| Formula | Space group | Method | Result |
|---|---|---|---|
| bismuth manganese trioxide (BiMnO3) | P21/c, no. 14 | r2SCAN+U | valence-band effective DOS at 300 K 6.2e+19 per cm³; energy separation to the next valence band of the same spin 0.00 eV; energy spacing ΔE between the α- and β-spin valence-band tops 1.27 eV |
| Gd2BiO2 | I4/mmm, no. 139 | r2SCAN | mean onsite force constant of the gadolinium atoms 195 N/m; mean onsite force constant of the bismuth atoms 56 N/m; mean onsite force constant of the oxygen atoms 174 N/m |